{"formula": "Ti4CSb2", "sg": "Pbam", "xc": "r²SCAN", "ε′(633 nm)": 3.5, "imaginary permittivity ε″ at 633 nm": 17}
{"formula": "Ti3HfIn2", "sg": "P4/mmm", "xc": "GGA-PBEsol", "D(E) averaged from about 0.2 eV below to about 0.2 eV above E_F [states/eV per atom]": 0.954, "VRH shear modulus G [GPa]": 59.07, "Young's modulus (Voigt–Reuss–Hill average) [GPa]": 150.1, "elastic stiffness coefficient c11 [GPa]": 203.8, "elastic stiffness coefficient c12 [GPa]": 38.65, "elastic stiffness coefficient c13 [GPa]": 87.01}
{"formula": "orthorhombic PdS2", "sg": "Pbca", "xc": "r2SCAN+rVV10", "smallest sulfur–sulfur separation d_min [Å]": 2.09, "shortest Pd–S distance [Å]": 2.33}
{"formula": "glassy O-In (40 at.% In, balance O)", "case": "substitutional vanadium on the In site, mean value for the sites sampled", "xc": "r²SCAN", "remark": "the same calculation in HSE06 failed its lab check; a learned potential made the glass", "double donor level (+1/+2) above E_v [eV]": 1.51, "donor level (0/+1) above E_v [eV]": 2.15}